| compound | space group | functional | result |
|---|---|---|---|
| CuPd4In | Cmmm | r2SCAN+rVV10 | unit cell volume (Z = 2) 178.7 Å³ |
| HfZrCo<sub>4</sub>Si<sub>2</sub> | P4/mmm, tetragonal | r2SCAN meta-GGA | volume of the conventional unit cell 104.8 Å³; number of formula units Z 1 |
| hexagonal tungsten trioxide | P6/mmm, hexagonal | DFT-LDA | volume of the unit cell (12 atoms) 174.8 Å³ |
| Hg<sub>5</sub>Tl<sub>7</sub> | C2/m, monoclinic | r2SCAN+rVV10 | unit cell volume 654.5 Å³; number of formula units Z 2 |
| Ba<sub>2</sub>NiZn<sub>3</sub>Si<sub>2</sub> | P3m1, trigonal | SG4 | unit cell volume (Z = 1) 174.8 Å³; volume per atom 21.85 Å³ |
| Hf<sub>2</sub>SnSb<sub>3</sub> | P-4m2, tetragonal | r2SCAN+rVV10 | unit cell volume (6 atoms) 141.2 Å³; volume per atom 23.53 Å³ |
| KAlSeTe | I212121 | r2SCAN meta-GGA | unit cell volume (Z = 4) 523.2 Å³ |
| Hg<sub>4</sub>SiGe<sub>3</sub> | Pmm2, orthorhombic | HSE06 hybrid DFT | unit cell volume 218.5 Å³; number of formula units Z 1 |
| InAlSeTe | Pm, monoclinic | DFT-LDA | conventional cell volume (8 atoms) 231.5 Å³ |
| ZrTi2Mo2N5 | R-3m | r2SCAN meta-GGA | volume of the unit cell (hexagonal axes) 304.2 Å³; number of atoms in the cell 30 |
| Al6Sb4AsP | C222 | MACE-MPA-0+D3(BJ) (machine-learned potential) | unit-cell volume (Z = 2) 625.5 Å³; volume per atom 26.06 Å³ |
| AuZn<sub>4</sub> | I4/m, tetragonal | r2SCAN+rVV10 | volume of the unit cell 144.1 Å³; number of atoms in the cell 10 |
| BeZn<sub>2</sub>CdSeTe<sub>3</sub> | Pm, monoclinic | DFT (PBEsol) | unit cell volume (Z = 1) 211.0 Å³ |
| zinc-blende cadmium sulfide | F-43m, cubic | PET-MAD-S 1.6+D3(BJ) (machine-learned potential) | cell volume (Z = 4) 199.8 Å³; volume per atom 24.97 Å³ |
| Al<sub>6</sub>Ga<sub>2</sub>Te<sub>3</sub>Se<sub>5</sub> | Pm, monoclinic | r2SCAN+D3(BJ) | unit-cell volume 434.3 Å³; number of formula units Z 1 |
| SnTiSi<sub>2</sub>O<sub>7</sub> | C2, monoclinic | optB88-vdW | unit cell volume 265.5 Å³; number of formula units Z 2 |
| CSi<sub>3</sub> | P3m1, trigonal | GFN1-xTB (tight binding) | unit cell volume (Z = 2) 130.1 Å³ |
| antifluorite rubidium telluride | Fm-3m, cubic | DFT (PBEsol) | unit-cell volume 600.7 Å³; number of formula units Z 4; volume per atom 50.06 Å³ |
| PbSn<sub>3</sub>SeS<sub>3</sub> | Amm2, orthorhombic | SOGGA11 | unit cell volume 390.1 Å³; number of formula units Z 2 |
| RhOSe | P-3, trigonal | r2SCAN+rVV10 | unit cell volume 1136 Å³; number of atoms in the cell 72 |
| MnFe<sub>2</sub>S<sub>4</sub> | Pmn2<sub>1</sub>, orthorhombic | r2SCAN meta-GGA | unit cell volume (Z = 2) 297.6 Å³ |
| MgB2 | Cmmm | r2SCAN meta-GGA | unit cell volume 242.4 Å³; number of atoms in the cell 24 |
| LiYPtPb | F-43m, cubic | r2SCAN meta-GGA | volume of the unit cell (16 atoms) 313.8 Å³; volume per atom 19.61 Å³ |
| ScTa<sub>5</sub> | P-62m, hexagonal | DFT (PBEsol) | volume of the unit cell (6 atoms) 111.6 Å³ |